Calculated properties

## tetragonal Eu2ZnO2BrCl (space group I4mm)
r2SCAN results
E_hull: 104 meV/atom
cohesive energy: 4.44 eV/atom
density: 6.56 g cm⁻³

## Ti2CuSi4 (space group Cmcm)
r2SCAN results
⟨q_Bader⟩(Ti): 1.28 e
⟨q_Bader⟩(Cu): -0.26 e
⟨q_Bader⟩(Si): -0.58 e

## Ag2CuF4 (space group C2/m)
r2SCAN results
elastic constant C44: 4.7 GPa
elastic constant C55: 6.0 GPa
elastic constant C66: 14.7 GPa
elastic constant C15: 12.4 GPa
elastic constant C25: 4.9 GPa
elastic constant C35: 16.1 GPa

## NASICON-type NaHf2(AsO4)3, oxygen vacancy defect (v_O), Wyckoff site 36f, x = 0.01, y = 0.19, z = 0.19, optimal growth conditions for forming this defect
r²SCAN with HSE06 band edges results
remark: further charges may be stable
E_form at the VBM (q = +2): -2.79 eV
E_form at the VBM (q = +1): -0.63 eV
E_form at the VBM (q = 0): 0.98 eV

## Ta2Se3(10-1) on a hexagonal CdS(10-10) substrate
r²SCAN+rVV10 results
shortest nearest-neighbor distance across the interface: 2.87 Å
interfacial dipole shift: -0.53 eV

## PdGa6 (space group Cmcm)
r2SCAN results
shortest Pd–Ga bond length: 2.60 Å

## galaxite (MnAl2O4), (1 1 0) facet, terminated by a half-occupied layer of Al, with O beneath
r²SCAN+U results
Al surface-atom displacement along the outward normal, referenced to the slab center: -0.51 Å

## tetragonal VNbWC3 (space group I4mm), uniaxially strained by +1% along [100]
PET-MAD-S 1.6 (machine-learned potential) results
energy relative to the unstrained structure: 0.960 meV/atom
uniaxial tensile stress (negative in compression): 3.018 GPa

## rhombohedral Cs3Ce3PaSe8 (space group R-3m)
HSE06 results
theoretical bandgap energy: 1.95 eV

## Sr2MgMoO6 double perovskite (space group P2_1/c)
r2SCAN results
rms vibrational amplitude of Mo in the a direction at 298 K: 0.059 Å
root mean square displacement (RMSD) of Mo along the crystallographic b axis at 298 K: 0.058 Å
root mean square atomic displacement (Mo, ∥ c, 298 K): 0.061 Å
rms vibrational amplitude of O in the a direction at 298 K: 0.093 Å
root mean square displacement (RMSD) of O along the crystallographic b axis at 298 K: 0.098 Å
root mean square atomic displacement (O, ∥ c, 298 K): 0.094 Å

## WCu4Al3, (110) slab, roughly 8 Å in thickness, outermost Al sites occupied by Ta
HSE06 results
N(E) within ~0.2 eV of E_F: 0.353 states/eV per atom

## triclinic Ba3P4O13 (space group P-1), p-type transport
HSE06 + SOC results
remark: The holes are so heavy that they may hop rather than move in bands, which the calculation assumes
thermopower at 600 K for a doping level of 1e+18 cm⁻³: 772 μV K⁻¹
thermopower at 600 K for a doping level of 1e+19 cm⁻³: 574 μV K⁻¹
thermopower at 600 K for a doping level of 1e+20 cm⁻³: 375 μV K⁻¹
thermopower at 600 K for a doping level of 1e+21 cm⁻³: 176 μV K⁻¹

## RhTe (space group P63/mmc)
PBEsol + SOC results
(1/ρ)(dρ/dT) at room temperature: 0.35 % per K
77 K resistivity: 4.7 μΩ cm
ρ_wire (8 nm, 300 K, best of three axes): 35 μΩ cm
current-weighted electron mean free path at room temperature: 4.7 nm
Drude relaxation time at room temperature: 6.6 fs
electronic heat conductivity λ_e at room temperature by the Wiedemann–Franz–Lorenz law: 30 W/mK

## monoclinic C4H7BrINS2 (space group Cc)
r²SCAN+rVV10 results
formation energy from the elements: -0.12 eV/atom

## AlWReO8 (space group P3m1)
r²SCAN+rVV10 results
conduction-band effective mass parallel to the ab plane: 7.5 m_e
electron effective mass along the c axis: 7.3 m_e

## tetragonal Ce2Ni3ZnSi4 (space group P-4m2)
r2SCAN results
Ce 5d PDOS at E_F (states/eV/Ce atom): 0.40
Ce 4f PDOS at E_F (states/eV/Ce atom): 1.87
Ni 3d PDOS at E_F (states/eV/Ni atom): 0.36
Zn 3d PDOS at E_F (states/eV/Zn atom): 0.018
Si 3p PDOS at E_F (states/eV/Si atom): 0.21

## cubic AlV2Te4 (space group Fd-3m)
r²SCAN+rVV10 results
magnetization M: 0.71 μ_B/atom

## NiPt3Al (space group Cmcm)
r2SCAN results
ρλ along the worst axis: 20.9 ×10⁻¹⁶ Ω m²
spin polarization of the current: 55 %

## tetragonal Cu2MoS4 (space group P-42m), sulfur vacancy defect (v_S), under the most favorable growth conditions for the defect
r²SCAN+rVV10 with HSE06 band edges results
E_form at the VBM (q = +1): 2.24 eV
E_form at the VBM (q = 0): 2.69 eV
E_form at the VBM (q = -1): 4.80 eV

## (10-10) hexagonal Al3BC3 surface (space group P6_3/mmc)
r2SCAN results
surface energy σ: 1.67 J/m²

## tetragonal Hf2ZnGe2As2 (space group P-4m2), spin-orbit: if heavy
the Boltzmann equation for a metal (on r²SCAN's electron-phonon coupling, with PBEsol's spin-orbit correction) results
intrinsic (phonon-limited) resistivity ρ_e-ph at room temperature (r²SCAN plus SOC correction, if any): 22.95 μΩ cm
phonon-limited resistivity at room temperature along the most conductive direction (r2SCAN, with any spin-orbit correction): 16.51 μΩ cm
resistivity anisotropy ρ_max/ρ_min (r2SCAN, with any spin-orbit correction): 6.32
electron MFP at room temperature (r²SCAN, incl. SOC correction if any): 15.9 nm
Drude transport lifetime τ_tr at room temperature: 20.2 fs
electrical resistivity of a square nanowire 8 nm wide at room temperature (r2SCAN, with any SOC correction): 51.3 μΩ cm

## Ba2Ir3Pt (space group Cm)
PET-OMat-S (machine-learned potential) results
atomic volume: 21.2 Å³ per atom

## rhombohedral PbCeBr6 (space group R-3)
r²SCAN+rVV10 results
shortest Ce–Br bond length: 2.79 Å
shortest Pb–Br bond length: 3.01 Å

## Si3Ge(112) [diamond structure (110)] on a CuBr(110) substrate
HSE06 results
remark: this method missed its lab check
barrier height for holes going from Si3Ge to CuBr: 0.44 eV
barrier height for electrons going from CuBr to Si3Ge: -0.90 eV

## Ba2LaCu3O6 (space group P4/mmm)
r2SCAN results
magnetization M: 0.00 μ_B/atom

## AlSb(110) with an Er overlayer
r2SCAN results
energy per unit interface area: -1.46 J/m²

## rhombohedral Ga3Se2 (space group R-3m)
r2SCAN results
density: 5.790 g cm⁻³
⟨d_NN⟩: 2.698 Å
a: 3.842 Å
unit cell dimension c: 24.71 Å
⟨d⟩ from the Ga site to its 6 NNs: 2.777 Å

## orthorhombic LaNi2Zn5 (space group Immm)
r2SCAN results
color coordinate L*: 82
CIE 1976 a* coordinate: 4
colour coordinate b*: 3
C*: 5

## (20-21) trigonal ZrNb3Fe8 surface (space group P3m1)
r2SCAN results
surface energy σ: 2.59 J/m²

## triclinic C11H21O2P (space group P-1)
r²SCAN+rVV10 results
E_hull: 126 meV/atom
cohesive energy: 4.33 eV/atom
density: 1.24 g cm⁻³

## tetragonal Ag2MgGeSe4 (space group I-4)
r²SCAN+rVV10 results
E_hull: 29 meV/atom
cohesive energy: 3.40 eV/atom
density: 5.13 g cm⁻³

## monoclinic BaPbGeS4 (space group P2_1/m)
r²SCAN+rVV10 shifted to the HSE06 gap results
refractive index for 589 nm light polarised parallel to the b-axis: 2.56
refractive index for 589 nm light polarised at an angle of 35° to the a-axis: 2.62
refractive index at 17° from [001] at a wavelength of 589 nm: 2.64